| compound | space group | system | functional | remark | result |
|---|---|---|---|---|---|
| copper germanium sulfide | No. 44 | - | HSEsol | - | volume 18.0 Å³ per atom |
| Hf4ZrZn | P4/mmm | - | r²SCAN | - | ε1 at 633 nm -0.51; imaginary part of the dielectric constant at a wavelength of 633 nm 18 |
| Ga8SbAs7 | No. 216 | antimony-on-gallium antisite, 16e site (0.62, 0.62, 0.62) | HSE | further charges may be stable | no-phonon line energy for hole trapping by the defect in charge state +1 0.51 eV; E_rel (h⁺ capture at q = +1) 0.19 eV; average vibrational quantum for hole capture by a center of charge +1 22 meV; Huang–Rhys factor (lower bound) for hole capture in the +1 charge state 8.6; classical NMP hole-capture barrier (initial charge state +1) 0.14 eV; peak emission energy Eem for hole capture at charge +1 (if radiative) 0.32 eV |
| CrMn2Ir | P4/mmm | - | r²SCAN | - | Js 0.95 T; spin polarization of the density of states at the Fermi level 38 % |